DFT results

Pd₈Bi₂Se (C2/m, no. 12); r2SCAN; mean interband ε2 from 800 to 2500 nm 40
Ti₄FeCo (P4/mmm, no. 123); r2SCAN; mean interband ε2 from 800 to 2500 nm 32
HfZrPd3 (C2/m); r2SCAN; mean interband ε2 from 800 to 2500 nm 33
HfMnB4 (P6/mmm); r2SCAN; mean interband ε2 from 800 to 2500 nm 36
La₃Al₂Sn₄ (C2/m, no. 12); r2SCAN; mean interband ε2 from 800 to 2500 nm 31
Ba3AgAs4 (Immm); r2SCAN+rVV10; mean interband ε2 from 800 to 2500 nm 5.5
Nb₄AlC₂ (Cmcm, no. 63); r2SCAN; mean interband ε2 from 800 to 2500 nm 34
LaPtSb (P63mc); r2SCAN+rVV10; mean interband ε2 from 800 to 2500 nm 17
Sc₄ZrIn₅ (P4/mmm, no. 123); r2SCAN; mean interband ε2 from 800 to 2500 nm 24
ScPd4Au4 (I4/mmm); r2SCAN; mean interband ε2 from 800 to 2500 nm 30
Y₅MgZn₄ (P4/mmm, no. 123); r2SCAN; mean interband ε2 from 800 to 2500 nm 23
Ba₂AgIn₃Al₄ (P4̄m2, no. 115); r2SCAN; mean interband ε2 from 800 to 2500 nm 27